## Ca4Bi6O13 (Amm2, No. 38)
r²SCAN results
volume: 16.3 Å³ per atom

## R-3c AlF3(11-20) on P21/c HfO2(10-1)
r2SCAN+rVV10 results
work of separation: 1.74 J/m²
shortest distance across: 1.78 Å
interface dipole: 2.03 eV

## K5UBr8 (I-4, No. 82)
r2SCAN+U results
electron density of states mass: 13 m_e
effective density of conduction states at 300 K: 1.2e+21 per cm³
distance to the next conduction band of its spin: 0.03 eV
distance to the conduction bottom of the other spin: 0.77 eV
hole mass: 27 m_e
hole density of states mass: 8.2 m_e

## TiVSeTe3 (P3m1, No. 156)
r2SCAN+rVV10 results
volume: 25.6 Å³ per atom

## BaCo3O6 (C2/m, No. 12), at 600 K
r2SCAN+U results
cubic forces at classical thermal displacements percent of harmonic: 19
four phonon percent of heat carrying phonons scattering: 8
tunnelling percent of conductivity: 6

## Rb4CaBr6 (R-3c, No. 167)
r2SCAN and r2SCAN+rVV10 results
highest polar longitudinal frequency: 224 cm-1

## Zr4CoP (P4/mcc, No. 124), Al substituting for Co, 1 in 4
GGA-PBEsol results
substitution energy: -0.01 eV

## orthorhombic Ru2Si3(010) slab, outermost layer Ru, subsurface 2 Si and Ru
r²SCAN results
outer atoms move out from slab middle (Ru): -0.08 Å

## pyrochlore Nd2Tc2O7, at 300 K
r²SCAN results
lattice thermal conductivity: 4.6 W/(m K)
isotopically pure lattice thermal conductivity: 4.6 W/(m K)
lattice thermal conductivity in 100 nm grains: 2.7 W/(m K)
lattice thermal diffusivity: 1.8 mm²/s
isochoric heat capacity: 2.51 MJ/(m³ K)
heat capacity weighted anharmonic linewidth percent of frequency: 3.2

## Cu3AuS2 (R32, No. 155)
GGA-PBEsol results
static dielectric constant: 16.4

## GeSi2 (P2/m, No. 10)
GGA-PBEsol results
lowest optical phonon at the zone centre (negative if imaginary): 70.82 cm⁻¹
mean lattice thermal conductivity at 300 K: 42.15 W/(m K)
mean lattice thermal conductivity at 300 K with a single isotope of each element: 46.73 W/(m K)

## hexagonal LaSeF(10-10)/cubic ZnGa2O4(100) stack
r2SCAN+rVV10 results
shortest distance across: 2.06 Å

## Ba2AgZn4Si3 (P-4m2, No. 115)
r²SCAN results
mean Bader charge (Ba): 1.22 e
mean Bader charge (Ag): -0.36 e
mean Bader charge (Zn): 0.05 e
mean Bader charge (Si): -0.76 e

## ScNbO4 (Pnc2, No. 30)
r2SCAN shifted to the HSE06 gap results
refractive index at 589 nm (along a): 2.28
refractive index at 589 nm (along b): 2.26
refractive index at 589 nm (along c): 2.13

## HfMn6Co6 (Immm, No. 71)
r2SCAN with spin–orbit coupling results
spin magnetisation: 2.07 T

## NaTa2Si2O8(PO4) (Cc, No. 9)
r²SCAN results
field gradient Vzz (Na): -1.00 ×10²¹ V/m²
field gradient's asymmetry (Na): 0.20
quadrupole coupling size (Na): 2.51 MHz
highest NQR line (Na): 1.27 MHz
field gradient Vzz (P): -1.02 ×10²¹ V/m²
field gradient's asymmetry (P): 0.63

## Cr8O21 (P-1)
r2SCAN+U results
energy above hull: 38 meV/atom
density: 3.08 g/cm³

## Ba3P3N7 (P2/c, No. 13), at 600 K
r²SCAN results
lattice thermal conductivity within one 100 nm grain (a): 2.4 W/(m K)
lattice thermal conductivity within one 100 nm grain (b): 1.3 W/(m K)
lattice thermal conductivity within one 100 nm grain (c): 3.6 W/(m K)

## Nb3NiSi3 (C2/m)
r²SCAN results
density: 6.89 g/cm³
energy above competing phases: 41 meV/atom
cohesive energy: 6.10 eV/atom
states at Fermi level: 0.49 per eV per atom

## BaCa2Zn (P4/mmm)
r²SCAN results
reflectance (450 nm): 58 %
reflectance (550 nm): 62 %
reflectance (633 nm): 57 %
reflectance (650 nm): 58 %

## Mn3Fe8Si5 (Pm-3m, No. 221)
GGA-PBEsol results
remark: doubtful: the average over energy may be far from the value at the Fermi level itself, and can even change the other way
density of states within about 0.4 eV of the Fermi level: 0.673 states/eV per atom

## MnPtNiIn (F-43m, No. 216), at 4 GPa
r²SCAN results
computed band gap: 0.00 eV

## Ba5Zn2 (C2/c, No. 15)
r²SCAN results
states at the Fermi level: 0.90 per eV per atom

## CuPdP2O7 (C2/c, No. 15)
r²SCAN results
formation energy: -1.73 eV per atom

## Sc6CrGa2 (P-62m, No. 189)
r²SCAN results
nearest neighbours (Sc–Cr): 2.77 Å
nearest neighbours (Sc–Ga): 2.92 Å

## In3GaAlSb5 (Imm2, No. 44), neutral vacancy on the In sublattice (site 2 of 3), 30-atom cell
GGA-PBEsol results
computed gap between filled and empty levels: 0.000 eV

## Ca2Ir3ZnGa4 (P-4m2, No. 115)
r²SCAN results
interband ε2 (3 eV): 11
interband ε2 (5 eV): 5.4

## FeNbN (P4/nmm, No. 129)
r²SCAN results
site moments (Fe): 2.46 μB
site moments (Nb): -0.15 μB

## Sr2ZnAs2 (Cmc21, No. 36), at 600 K
r2SCAN+rVV10 results
lattice thermal conductivity within one 100 nm grain (a): 1.0 W/(m K)
lattice thermal conductivity within one 100 nm grain (b): 0.51 W/(m K)
lattice thermal conductivity within one 100 nm grain (c): 0.74 W/(m K)

## Sr2BiScO6 (P21/c, No. 14), Sc antisite on the Bi site, in the growth that favours it most
r2SCAN with HSE06 band edges results
formation energy with Fermi level at valence band top (charge 0): 2.36 eV
formation energy with Fermi level at valence band top (charge -1): 3.41 eV
formation energy with Fermi level at valence band top (charge -2): 4.74 eV

## Pmc21 InGaN2(010) [wurtzite (10-10)] on P42/mnm TiO2(100)
r2SCAN+rVV10 results
work of separation: 1.41 J/m²
shortest distance across: 1.85 Å
interface dipole: -0.372 eV

## orthorhombic Ca2SnO4(101)/cubic SrTiO3(110) stack
r2SCAN+rVV10 results
work of separation: 1.26 J/m²
shortest distance across: 2.02 Å
interface dipole: -1.37 eV